formula, theory, remark, result
monolayer WSe2/graphite, r2SCAN+rVV10 with HSE06 band edges, "this method failed a lab check: a barrier's change between two contacts, against spectra", E_c − E_F at the interface 1.022 eV; E_F − E_v at the interface 0.728 eV
Fm-3m Al(100) on I4mm BaSrTi2O6(110) [perovskite (100)], r2SCAN+rVV10 with HSE06 band edges, this method failed a lab check: a barrier's change between two metals on one substrate, E_c − E_F at the interface 0.180 eV; E_F − E_v at the interface 3.12 eV
Ge (001) with an α-FeSi2 overlayer, r2SCAN with HSE06 band edges, -, E_c − E_F at the interface 0.559 eV; E_F − E_v at the interface 0.0941 eV
cubic Ag (111) on hexagonal WS2 (0001), r2SCAN+rVV10 with HSE06 band edges, this method failed a lab check: a barrier's change between two metals on one substrate, E_c − E_F at the interface 0.437 eV; E_F − E_v at the interface 1.07 eV
Pm-3m Ba3SnO(100) on P4mm BaTiO3(110), r2SCAN+rVV10 with HSE06 band edges, this method failed a lab check: a barrier's change between two metals on one substrate, E_c − E_F at the interface -0.01 eV; E_F − E_v at the interface 3.29 eV
cubic Cu (100) on cubic LiF (100), r2SCAN+rVV10 with HSE06 band edges, this method failed a lab check: a barrier's change between two metals on one substrate, E_c − E_F at the interface 6.14 eV; E_F − E_v at the interface 5.71 eV
monolayer InSe on Ag(111), r2SCAN+rVV10 with HSE06 band edges, "this method failed a lab check: a barrier's change between two contacts, against spectra", E_c − E_F at the interface 0.152 eV; E_F − E_v at the interface 2.26 eV
cubic NiAl (110) on monoclinic HfO2 (10-1), r2SCAN+rVV10 with HSE06 band edges, this method failed a lab check: a barrier's change between two metals on one substrate, E_c − E_F at the interface 1.80 eV; E_F − E_v at the interface 3.86 eV
GaN/amorphous Mg2Ta2O7 interface, r2SCAN with hybrid band edges, a learned potential made the glass; this method failed a lab check: barrier for electrons, electron injection barrier 1.665 eV
6H-SiC (0001) with a Ti5Ge3 overlayer, r2SCAN with HSE06 band edges, this method failed its lab check, E_c − E_F at the interface 0.63 eV; E_F − E_v at the interface 2.28 eV
cubic PdCu3 (111) on hexagonal BN (0001), r2SCAN+rVV10 with HSE06 band edges, this method failed a lab check: a barrier's change between two metals on one substrate, E_c − E_F at the interface 2.79 eV; E_F − E_v at the interface 2.73 eV
Pd(001) on CdF2(110) (fluorite structure), r2SCAN+rVV10 with HSE06 band edges, -, E_c − E_F at the interface 1.23 eV